Calculated properties

r2SCAN+U+rVV10 predicts that Mn(N2H5)2(SO4)2 (P-1) has an incompressibility of 43 GPa.

r2SCAN+rVV10 gives Ti2SbS6 (C2/m) a mean Ti Bader volume of 8.9 Å^3, a mean Sb Bader volume of 15.6 Å^3 and a mean S Bader volume of 26.3 Å^3.

r2SCAN+D3(BJ)+SOC gives Sr4SiGe3 (Cm) (remark: doubtful: it includes the strain energy of another functional's geometry) an E_f of -0.70 eV per atom.

r2SCAN+U gives CoMnCrO4 (Imma) an electric field gradient Vzz at Co of -0.84 ×10²¹ V/m², an asymmetry parameter of the electric field gradient at Co of 0.11, a magnitude of CQ(Co) of 8.56 MHz, a maximum cobalt nuclear quadrupole resonance (NQR) frequency of 1.83 MHz, an electric field gradient Vzz at Mn of 0.33 ×10²¹ V/m² and an asymmetry parameter of the electric field gradient at Mn of 0.41.

r2SCAN+rVV10 with HSE06 band edges predicts that a substitutional aluminum impurity at the germanium site (Al_{Ge}) in δ-GeS2 (I4_1/acd) (remark: further charges may be stable) has an emission FWHM at 300 K for electron capture in charge state 0 of 0.52 eV.

r2SCAN with HSE06 band edges gives a substitutional carbon impurity at the nitrogen site (C_{N}) in Zn2GaO2N (Cmc2_1) (in equilibrium with the host's decomposition products) a defect formation energy at the valence band maximum (q = +1) of 2.04 eV, a defect formation energy at the valence band maximum (q = 0) of 2.85 eV and a defect formation energy at the valence band maximum (q = -1) of 4.69 eV.

r2SCAN+rVV10 predicts that CoSn-type PtTl has an E_f of -0.15 eV per atom.

DFT (r2SCAN) gives NaSbO3 (Fd-3m) an E_f of -1.75 eV per atom.

hybrid DFT (HSE06) gives CdS (Pmmn) a computed direct gap Eg^dir of 2.20 eV and a computed band gap with SOC of 2.20 eV. Measurements on CdS (P63mc) find a band gap of 2.4 eV (bulk). Measurements on CdS (greenockite, P63mc) find a band gap of 2.4 eV.

hybrid DFT (HSE06) predicts that silicon on the magnesium site (Si_{Mg}) in Cu2MgSiS4 (I-42m) has a (−1/−2) charge transition level above the VBM of 2.57 eV and a (−1/−2) charge transition level below the CBM of 0.40 eV.

HSE06+SOC predicts that the Al0.125Ga0.875As0.4375Sb0.5625/In0.25Ga0.75As0.6875Sb0.3125 heterojunction on a (001) InP substrate has a conduction band lineup (In0.25Ga0.75As0.6875Sb0.3125 measured from Al0.125Ga0.875As0.4375Sb0.5625) of -0.388 eV, a valence band lineup (Al0.125Ga0.875As0.4375Sb0.5625 measured from In0.25Ga0.75As0.6875Sb0.3125) of 0.076 eV, a computed band gap Eg of Al0.125Ga0.875As0.4375Sb0.5625 of 0.861 eV and a computed band gap Eg of In0.25Ga0.75As0.6875Sb0.3125 of 0.550 eV.

DFT (r2SCAN) gives the (0001) surface of LaNiO3 (R-3c) (ending in Ni over LaO3) a work function Φ of 3.98 eV.

DFT (r2SCAN) gives MnCr2S4 (C2/m) a root-mean-square displacement of Mn along one axis at 298 K of 0.100 Å, a root-mean-square displacement of Cr along one axis at 298 K of 0.076 Å and a root-mean-square displacement of S along one axis at 298 K of 0.080 Å.

MACE-MPA-0 (machine-learned potential) gives ordered Zn0.5Cd0.5O (P4/mmm) (+3.6% strain along the [001] axis, no transverse cell relaxation) a minimum optical phonon frequency ω_min at the Γ point (imaginary modes negative) of -170.1 cm^-1.

HSE06+SOC gives holes in Hf2Pt2InSb (I-42d) a 300 K Seebeck coefficient when doped to 1e+18 carriers per cubic centimeter of 526 μV/K, a 300 K Seebeck coefficient when doped to 1e+19 carriers per cubic centimeter of 329 μV/K, a 300 K Seebeck coefficient when doped to 1e+20 carriers per cubic centimeter of 149 μV/K and a 300 K Seebeck coefficient when doped to 1e+21 carriers per cubic centimeter of 41 μV/K.

DFT (r2SCAN) gives CaTi(PO4)2 (C2/m) an incompressibility of 81 GPa.

r2SCAN+rVV10 gives TlTaOBr2Cl2 (C2) an E_hull of 7 meV/atom, an atomization energy per atom of 4.40 eV per atom, a mass density of 5.82 g/cc and a spin-orbit-corrected formation energy per atom of -1.637 eV per atom.

DFT (r2SCAN) gives the (010) facet of Li2ZnSnS4 (Pc) a surface IP of 6.50 eV.

DFT (r2SCAN) gives CsKSc8Zr6N16 (P2/m) a total magnetic moment per atom of 0.00 Bohr magnetons per atom.

hybrid DFT (HSE06) gives the (100) facet of Zr2Ta2WC5 (C2/m) (film thickness 18.4 Å) a work function Φ of 4.20 eV.

DFT (r2SCAN) predicts that ordered Mg1.5Zn4.5Au (Immm) has a DOS(EF) of 0.27 per eV per atom.

DFT (r2SCAN) predicts that K3LiSiO4 (P2_1/c) has a shortest Si–O distance of 1.64 Å, a shortest Li–O distance of 1.95 Å and a shortest K–O distance of 2.61 Å.

r2SCAN with HSE06 band edges gives TaRu on 4H-SiC(0001) (remark: this method failed its lab check) a ΦBn of 1.05 eV and a ΦBp of 2.08 eV.

r2SCAN+DMFT at 600 K with a fixed double counting, paramagnetic gives CoNiSi4 (R-3m) a DMFT spectral gap in the paramagnetic state of 0.0 eV, a mass enhancement m*/m from DFT+DMFT of 1.05, a γ per formula unit (DMFT) of 2.3 mJ/(mol K²), a largest unscreened (instantaneous) local moment along one axis within DMFT of 1.24 Bohr magnetons and a largest screened local moment along one axis from paramagnetic DMFT of 0.04 Bohr magnetons.

SevenNet-l3i5 (machine-learned potential) predicts that GdCuAl4Ge2 (R-3m) has an incompressibility of 84 GPa.

DFT (r2SCAN) gives MgSi (P2_1/m) a resistivity × MFP, worst axis of 60.5 ×10⁻¹⁶ Ω m².

r2SCAN+rVV10 predicts that In2GaAs3 (I-4m2) has an energy spacing of the two uppermost valence bands of 0.00 eV.

r2SCAN+rVV10 gives the (100) surface of CH3NH3AsO2·H2O (P21) (ending in half a plane of H over half a plane of H, C (out of CN), N (out of CN), half a plane of H, half a plane of H and O) a γ_surf of 0.25 J m-2.

DFT (r2SCAN) predicts that CoNi4Zn3 (P4/mmm) has a mean Co Bader volume of 10.7 Å^3, a mean Ni Bader volume of 11.7 Å^3 and a mean Zn Bader volume of 11.1 Å^3.

DFT (r2SCAN) gives Y2Cu3Ga (Fmmm) a Fermi-level DOS projected onto Y 4d orbitals (per eV per Y atom) of 0.88, a Fermi-level DOS projected onto Cu 3d orbitals (per eV per Cu atom) of 0.12, a Fermi-level DOS projected onto Ga 4s orbitals (per eV per Ga atom) of 0.027 and a Fermi-level DOS projected onto Ga 4p orbitals (per eV per Ga atom) of 0.86.

PET-OMAD-S (machine-learned potential) predicts that In2Al2AsBi3 (P3m1) has a minimum optical phonon frequency ω_min at the Γ point (imaginary modes negative) of 17.06 cm^-1, a mean κ_lat (T = 300 K) of 1.578 W/(m K), a lattice thermal conductivity κ⊥ (normal to c) at 300 K of 1.895 W/(m K), a c-axis lattice thermal conductivity at 300 K of 0.945 W/(m K) and a κl,avg (300 K, no isotope scattering) of 1.579 W/(m K).

DFT (r2SCAN) gives La2Rh5Zn2In (P4/mbm) a mean La Bader volume of 19.4 Å^3, a mean Rh Bader volume of 19.6 Å^3, a mean Zn Bader volume of 11.7 Å^3 and a mean In Bader volume of 17.9 Å^3.